Computed values

HSE06, on the structure from r2SCAN+U run on bismuth magnesium iron oxide BiMg2FeO6 (R3, No. 146) finished: electronic permittivity in HSE06 = 4.77
HSE06, on the structure from r2SCANh run on barium indium oxide BaIn2O4 (Pna21, No. 33) finished: electronic permittivity in HSE06 = 3.48